Mg6IrRh2 [P-3m1]
functional: hybrid DFT (HSE06)
unit-cell volume: 148.5 Å³
number of formula units Z: 1

Y2Cu2P3 [C2/m]
functional: DFT (r2SCAN)
cell volume V (Z = 4): 502.0 Å³

Mg2CdZnO4 [I-42m]
functional: DFT (r2SCAN)
cell volume (16 atoms): 204.8 Å³

Pd2Zn3 [P-3m1]
functional: rVV10
cell volume: 84.37 Å³
number of atoms in the cell: 5
volume per atom: 16.87 Å³

CsLiMgH4 [R3m]
functional: DFT (r2SCAN)
unit cell volume (hexagonal axes): 1287 Å³
number of formula units Z: 12
volume per atom: 15.32 Å³

NpB12 [Fm-3m]
functional: PET-OMat-S (machine-learned potential)
cell volume V (52 atoms): 414.1 Å³

CsKLi2Te2 [P4mm]
functional: AM05
cell volume (6 atoms): 199.7 Å³

Cs2AuBi [Cmme]
functional: DFT (r2SCAN)
unit-cell volume: 736.3 Å³
number of atoms in the cell: 16

NbPt [P2/m]
functional: mBEEF
unit cell volume (6 atoms): 94.14 Å³

alpha-Ta5Si3 [I4/mcm]
functional: DFT (r2SCAN)
conventional cell volume: 505.0 Å³
number of atoms in the cell: 32
volume per atom: 15.78 Å³

rock-salt PbSe
functional: r2SCAN+rVV10
unit cell volume (Z = 4): 231.5 Å³

SrAgIn2Sn [I4mm]
functional: SevenNet-0 (machine-learned potential)
unit cell volume: 281.5 Å³
number of formula units Z: 2

AuInSiSe4 [C2/c]
functional: r2SCAN+rVV10
cell volume V (Z = 4): 751.2 Å³
volume per atom: 26.83 Å³

NbMnCoGa [F-43m]
functional: MACE-MPA-0 (machine-learned potential)
volume of the unit cell (16 atoms): 215.8 Å³

CsFeO2 [I-42d]
functional: DFT (r2SCAN)
conventional cell volume: 293.6 Å³
number of atoms in the cell: 16

Mg3ZnSTe3 [R3m]
functional: DFT (r2SCAN)
unit cell volume (hexagonal axes): 706.4 Å³
number of formula units Z: 3

PbSnSSe [Cm]
functional: DFT-PBEsol
cell volume V: 409.5 Å³
number of formula units Z: 4

MnFe3CoPd2Ni [C2/m]
functional: DFT-PBEsol
unit cell volume (16 atoms): 195.1 Å³

SrNb2O6 [P63/m]
functional: DFT (r2SCAN)
conventional cell volume: 261.7 Å³
number of formula units Z: 2

Cs2NaLuI6 [Fm-3m]
functional: DFT (r2SCAN)
volume of the unit cell: 1805 Å³
number of formula units Z: 4

Cs2ZnSnSe4 [I-42m]
functional: DFT (r2SCAN)
conventional cell volume: 523.6 Å³
number of formula units Z: 2

PtAg8 [I4/mmm]
functional: MACE-MPA-0 (machine-learned potential)
unit-cell volume: 317.5 Å³
number of formula units Z: 2

BeO [Pbca]
functional: DFT (r2SCAN)
unit cell volume: 113.8 Å³
number of formula units Z: 8

EuPtGe [P213]
functional: DFT (r2SCAN)
volume of the conventional unit cell (Z = 4): 278.8 Å³